Calculated properties

formula, space group, system, functional, result
orthorhombic Mo6B5, "Amm2, no. 38", spin-orbit: if heavy, r2SCAN with the coupling to phonons, "Sommerfeld coefficient γ in r2SCAN, with any correction for spin-orbit coupling 24.66 mJ/(mol K²)"
cubic AuSb, "Fm-3m, no. 225", -, "Eliashberg theory (on r2SCAN's linear response, with PBEsol's spin-orbit correction)", "Sommerfeld coefficient γ in r2SCAN, with any correction for spin-orbit coupling 4.24 mJ/(mol K²); superconducting temperature by anisotropic Eliashberg theory in r2SCAN, with any correction for spin-orbit coupling 4.4 K; electron-phonon coupling λ 0.90; superconducting temperature by isotropic Eliashberg theory in r2SCAN, with any correction for spin-orbit coupling 4.3 K; spread of the superconducting gap over the Fermi surface in r2SCAN, with any correction for spin-orbit coupling 39 %; London penetration depth without defects in r2SCAN, with any correction for spin-orbit coupling 28 nm"